At the r²SCAN level, CdGaSbS in Pmn2_1 shows a cell volume of 216.4 Å³ and a number of atoms in the cell of 8.

At the PET-OMAD-S (machine-learned potential) level, WAg in Pmma shows a cell volume (Z = 2) of 63.91 Å³ and a volume per atom of 15.98 Å³.

According to LDA, SnPb2S3 in Immm has a cell volume (12 atoms) of 288.0 Å³.

At the r²SCAN level, Mn4FeGe in C2/m shows a cell volume (Z = 2) of 161.5 Å³ and a volume per atom of 13.46 Å³.

At the rigid-ion Morse (force field) level, Sn3SiO8 in Immm shows a cell volume of 265.4 Å³ and a number of formula units Z of 2.

According to PET-MAD-S 1.6 (machine-learned potential), PbSn5SeS5 in P1 has a cell volume of 321.2 Å³, a number of formula units Z of 1 and a volume per atom of 26.77 Å³.

According to MACE-MPA-0 (machine-learned potential), Ni6IrCo in P4/mmm has a cell volume of 91.85 Å³ and a number of formula units Z of 1.

At the BEEF-vdW level, WPt7 in Fm-3m shows a cell volume (Z = 4) of 507.4 Å³.

According to PET-OMat-S (machine-learned potential), Nb2NiAl3 in R-3m has a cell volume (hexagonal axes, 18 atoms) of 270.6 Å³.

At the HSEsol level, CsGaP in C2/m shows a cell volume (Z = 4) of 340.1 Å³ and a volume per atom of 28.34 Å³.

At the r2SCAN+rVV10 level, Rb3SF in P4/mbm shows a cell volume (10 atoms) of 291.9 Å³.

At the LDA level, Au4Al2Sn3BiSb2 in I-42m shows a cell volume of 569.1 Å³ and a number of atoms in the cell of 24.

According to r²SCAN, FeScGaAlN4 in P-3m1 has a cell volume (32 atoms) of 355.2 Å³.

According to r2SCAN+rVV10, NaLuTe2 in R-3m has a cell volume (hexagonal axes, Z = 3) of 360.0 Å³.

At the r²SCAN level, SmRuC2 in Cmcm shows a cell volume of 215.2 Å³ and a number of atoms in the cell of 16.

At the r²SCAN level, Au2GaAl3 in P-4m2 shows a cell volume of 108.9 Å³ and a number of formula units Z of 1.

At the LDA level, Pb2ZnBr6 in I4/mmm shows a cell volume (Z = 2) of 471.3 Å³ and a volume per atom of 26.18 Å³.

At the PET-MAD-S 1.6 (machine-learned potential) level, In7P2As3Sb2 in R3m shows a cell volume (hexagonal axes) of 1233 Å³, a number of formula units Z of 3 and a volume per atom of 29.36 Å³.

According to r²SCAN, NaYLuF7 in Amm2 has a cell volume of 326.6 Å³ and a number of atoms in the cell of 20.

According to PET-MAD-S 1.6 (machine-learned potential), InSbS2 in P-6m2 has a cell volume (4 atoms) of 104.3 Å³.

At the GGA-PBE level, Mo2SiN in P4/mmm shows a cell volume of 52.22 Å³, a number of formula units Z of 1 and a volume per atom of 13.05 Å³.

At the PET-OMat-S (machine-learned potential) level, AlInGa2P3Sb in Pm shows a cell volume of 388.8 Å³ and a number of formula units Z of 2.

According to GGA-PBE, K2AgLuCl6 in Fm-3m has a cell volume of 1196 Å³ and a number of atoms in the cell of 40.

According to PET-OMAD-S (machine-learned potential), CdZnTiSe4 in I-4 has a cell volume (14 atoms) of 354.1 Å³.